DFT results

Within rVV10, nickel tungstate (NiWO₄) in P2/c (remark: in its own antiferromagnetic order) is found to have a net moment per formula unit of 0.00 μB.